ordered Cd₀.₅Mg₀.₅O(101̄0) surface (R3̄m), 5.4 Å thick | DFT (PBEsol) | surface energy per unit area: 1.63 J m⁻²